Calculated properties

Zr4TiC5 in R-3m, neutral Ti-on-Zr antisite (site 1 of 2), 30-atom cell by OFR2 -> density of states within about 0.4 eV of the Fermi level 0.163 states/eV per atom
monoclinic Al₅N₄As in Cm, monoclinic, substitutional indium impurity at the aluminum site (next to 4 N), sublattice concentration 1/15 by PBEsol -> density of states within about 0.4 eV of the Fermi level 0.094 states/eV per atom
monoclinic MnAlB in C2/m, monoclinic by LDA -> density of states within about 0.4 eV of the Fermi level 0.354 states/eV per atom
monoclinic Ta₄Te₇S in Pm, monoclinic, (001)-plane biaxial strain: +1.5% by r2SCAN+rVV10 -> density of states within about 0.4 eV of the Fermi level 0.506 states/eV per atom
θ-Al₂Cu, substitutional cadmium impurity at the copper site, 12.5% Cd doping by M11-L -> density of states within about 0.4 eV of the Fermi level 0.316 states/eV per atom
orthorhombic Sn₂SiGe₃ in Pmm2, orthorhombic, substitutional bismuth impurity at the germanium site (next to 2 Ge and 2 Si), sublattice concentration 1/12 by r2SCAN -> density of states within about 0.4 eV of the Fermi level 0.186 states/eV per atom
hexagonal Nb₂TiAlC₂ in P6₃mc, hexagonal by N12 -> density of states within about 0.4 eV of the Fermi level 0.321 states/eV per atom
orthorhombic TiNi₃ in Fmmm, orthorhombic by HSE06 -> density of states within about 0.4 eV of the Fermi level 0.450 states/eV per atom
monoclinic Si₅Te₆ in C2/m, monoclinic, at the lattice parameters of Si₅Se₆ by r2SCAN-L -> density of states within about 0.4 eV of the Fermi level 0.332 states/eV per atom
rhombohedral Ge in R3̄m, rhombohedral by LAK (remark: doubtful) -> density of states within about 0.4 eV of the Fermi level 0.563 states/eV per atom
trigonal Co₂AlSi₂ in P3̄m1, trigonal, substitutional iridium impurity at the cobalt site, sublattice concentration 1/18 by HSEsol -> density of states within about 0.4 eV of the Fermi level 0.234 states/eV per atom
InSbSe4 in P1 by r2SCAN+D3(BJ) -> density of states within about 0.4 eV of the Fermi level 0.344 states/eV per atom
rhombohedral Hf₃MoW₂N₆ in R32, rhombohedral by HSE06 -> density of states within about 0.4 eV of the Fermi level 0.315 states/eV per atom, highest zone-centre vibration of the computed cell 635.2 cm⁻¹
tetragonal Fe₂Pd₃Au in P4/mmm, tetragonal, ferromagnetic (110) sheets with alternating magnetization by r2SCAN -> density of states within about 0.4 eV of the Fermi level 0.859 states/eV per atom, largest spin moment on one atom 3.268 μB
rhombohedral Au₂Cu₃InSn₆ in R3̄, rhombohedral, neutral antisite indium on the gold sublattice, cell size N_atoms = 24 by HSE06 -> density of states within about 0.4 eV of the Fermi level 0.337 states/eV per atom
tetragonal Ca₂AuGa in P4/mmm, tetragonal, neutral antisite gold on the calcium sublattice, cell size N_atoms = 32 by HSE12s -> density of states within about 0.4 eV of the Fermi level 0.441 states/eV per atom